Computed values

OFR2 predicts that cubic MgPdRhY [F-43m] has a conventional cell volume (Z = 4) of 284.2 Å³ and a volume per atom of 17.76 Å³.
PBE+U gives monoclinic Fe4O7SrY [C2] a unit cell volume of 361.9 Å³, a number of atoms in the cell of 26 and a volume per atom of 13.92 Å³.
r2SCAN+rVV10 gives LiLa2Ge3 [Fmmm] a unit cell volume of 1097 Å³ and a number of atoms in the cell of 48.
DFT-PBEsol predicts that monoclinic BaBeO4Si [Cm] has a unit cell volume (14 atoms) of 190.5 Å³ and a volume per atom of 13.61 Å³.
DFT (r2SCAN) gives monoclinic InO5Ra2Y [P2_1/m] a volume of the conventional unit cell (Z = 2) of 336.1 Å³ and a volume per atom of 18.67 Å³.
MACE-MPA-0 (machine-learned potential) gives orthorhombic InPtSn [Pmmn] a unit cell volume (12 atoms) of 274.2 Å³.
CHGNet 0.3.0 (machine-learned potential) predicts that tetragonal CdNi2O4 [I4_1/amd] has a volume of the unit cell of 323.8 Å³ and a number of atoms in the cell of 28.
r2SCAN+rVV10 predicts that trigonal GePt5 [P-3m1] has a unit cell volume of 181.2 Å³ and a number of formula units Z of 2.